{"compound": "ErAlGe", "space_group": "Cmcm", "method": "r2SCAN", "mean Bader charge (Er) [e]": 1.47, "mean Bader charge (Al) [e]": 0.63, "mean Bader charge (Ge) [e]": -2.10}
{"compound": "zirconium indium antimonide (Zr2InSb2)", "space_group": "P4/mbm, tetragonal", "method": "r2SCAN", "mean Bader charge (Zr) [e]": 1.31, "mean Bader charge (In) [e]": -0.30, "mean Bader charge (Sb) [e]": -1.16}
{"compound": "intermetallic BaMg4", "space_group": "I4/mmm, tetragonal", "method": "r2SCAN", "mean Bader charge (Ba) [e]": 0.94, "mean Bader charge (Mg) [e]": -0.23}
{"compound": "Ge4P3", "space_group": "R-3m, rhombohedral", "method": "r2SCAN+rVV10", "mean Bader charge (Ge) [e]": 0.53, "mean Bader charge (P) [e]": -0.70}